Computed values

DFT-r2SCAN predicts that monoclinic MnCoPt<sub>2</sub>Ni<sub>2</sub> (No. 10) has a longitudinal sound velocity v<sub>l</sub> (polycrystalline) of 4.763 km s⁻¹, a transverse wave speed c<sub>T</sub> in a polycrystalline solid of 2.480 km s⁻¹ and a Debye temperature from elastic wave velocities of 352.1 K.
DFT-PBEsol gives monoclinic Mg<sub>2</sub>LaYNi<sub>4</sub>Ga<sub>4</sub> (No. 12) a longitudinal sound velocity v<sub>l</sub> (polycrystalline) of 4.662 km s⁻¹, a transverse wave speed c<sub>T</sub> in a polycrystalline solid of 2.316 km s⁻¹ and a Debye temperature from elastic wave velocities of 301.3 K.
DFT-r2SCAN gives MgFe3C (Pm-3m) (remark: doubtful) a longitudinal sound velocity v<sub>l</sub> (polycrystalline) of 5.819 km s⁻¹, a transverse wave speed c<sub>T</sub> in a polycrystalline solid of 2.589 km s⁻¹ and a Debye temperature from elastic wave velocities of 382.0 K.
DFT-r2SCAN predicts that tetragonal Nb<sub>2</sub>MnFeIr<sub>2</sub>Al<sub>2</sub> (No. 115) has a longitudinal sound velocity v<sub>l</sub> (polycrystalline) of 5.886 km s⁻¹, a transverse wave speed c<sub>T</sub> in a polycrystalline solid of 3.178 km s⁻¹ and a Debye temperature from elastic wave velocities of 436.2 K.
PET-OMat-S (machine-learned potential) gives B2 VRu (started as CsCl type) a longitudinal sound velocity v<sub>l</sub> (polycrystalline) of 5.850 km s⁻¹, a transverse wave speed c<sub>T</sub> in a polycrystalline solid of 2.716 km s⁻¹ and a Debye temperature from elastic wave velocities of 381.7 K.
DFT-PBEsol predicts that triclinic Cs<sub>2</sub>KRbAgAuP<sub>2</sub> (No. 1) has a longitudinal sound velocity v<sub>l</sub> (polycrystalline) of 2.583 km s⁻¹, a transverse wave speed c<sub>T</sub> in a polycrystalline solid of 1.343 km s⁻¹ and a Debye temperature from elastic wave velocities of 142.5 K.
DFT-PBEsol gives monoclinic BeZnCd<sub>2</sub>S<sub>2</sub>Se<sub>2</sub> (No. 6) a longitudinal sound velocity v<sub>l</sub> (polycrystalline) of 4.450 km s⁻¹, a transverse wave speed c<sub>T</sub> in a polycrystalline solid of 2.223 km s⁻¹ and a Debye temperature from elastic wave velocities of 265.6 K.
PET-OMAD-S (machine-learned potential) gives monoclinic B<sub>2</sub>AsP (No. 8) a longitudinal sound velocity v<sub>l</sub> (polycrystalline) of 8.595 km s⁻¹, a transverse wave speed c<sub>T</sub> in a polycrystalline solid of 5.333 km s⁻¹ and a Debye temperature from elastic wave velocities of 752.7 K.
MACE-MPA-0 (machine-learned potential) gives cubic HfRhCo<sub>4</sub> (No. 216) a longitudinal sound velocity v<sub>l</sub> (polycrystalline) of 5.218 km s⁻¹, a transverse wave speed c<sub>T</sub> in a polycrystalline solid of 2.695 km s⁻¹ and a Debye temperature from elastic wave velocities of 383.0 K.
DFT-r2SCAN gives Pt3Ni3Mg2 (Pmmm) (on the lattice of Pt3Ni3Zn2) a longitudinal sound velocity v<sub>l</sub> (polycrystalline) of 5.042 km s⁻¹, a transverse wave speed c<sub>T</sub> in a polycrystalline solid of 2.624 km s⁻¹ and a Debye temperature from elastic wave velocities of 371.2 K.
DFT-PBEsol gives orthorhombic Fe<sub>3</sub>GaN (No. 63) a longitudinal sound velocity v<sub>l</sub> (polycrystalline) of 6.393 km s⁻¹, a transverse wave speed c<sub>T</sub> in a polycrystalline solid of 3.281 km s⁻¹ and a Debye temperature from elastic wave velocities of 503.8 K.
MACE-MPA-0 (machine-learned potential) gives TiVMoCo (F-43m) a longitudinal sound velocity v<sub>l</sub> (polycrystalline) of 6.166 km s⁻¹, a transverse wave speed c<sub>T</sub> in a polycrystalline solid of 3.086 km s⁻¹ and a Debye temperature from elastic wave velocities of 430.3 K.
DFT-PBEsol predicts that Ca4Sn2SeS7 (Pm) has a longitudinal sound velocity v<sub>l</sub> (polycrystalline) of 5.197 km s⁻¹, a transverse wave speed c<sub>T</sub> in a polycrystalline solid of 2.905 km s⁻¹ and a Debye temperature from elastic wave velocities of 340.6 K.
MACE-MPA-0 (machine-learned potential) predicts that cubic MgVF<sub>6</sub> (No. 225) has a longitudinal sound velocity v<sub>l</sub> (polycrystalline) of 7.024 km s⁻¹, a transverse wave speed c<sub>T</sub> in a polycrystalline solid of 3.931 km s⁻¹ and a Debye temperature from elastic wave velocities of 529.5 K.
DFT-PBEsol predicts that monoclinic BaLaN<sub>4</sub> (No. 5) has a longitudinal sound velocity v<sub>l</sub> (polycrystalline) of 4.712 km s⁻¹, a transverse wave speed c<sub>T</sub> in a polycrystalline solid of 2.463 km s⁻¹ and a Debye temperature from elastic wave velocities of 327.4 K.
DFT-PBEsol predicts that cubic Mg<sub>4</sub>TiSiO<sub>8</sub> (No. 216) has a longitudinal sound velocity v<sub>l</sub> (polycrystalline) of 9.102 km s⁻¹, a transverse wave speed c<sub>T</sub> in a polycrystalline solid of 5.134 km s⁻¹ and a Debye temperature from elastic wave velocities of 789.8 K.